Calculated properties

MgPdSn2 in Cmcm, 119Sn Mössbauer spectrum
functional: DFT (r2SCAN)
Sn IS vs. CaSnO3 or SnO2: 2.18 mm/s
Mössbauer quadrupole splitting of tin: -0.57 mm/s
principal component of the electric field gradient at the tin site: 6.88 ×10²¹ V/m²
asymmetry parameter of the electric field gradient at Sn: 0.08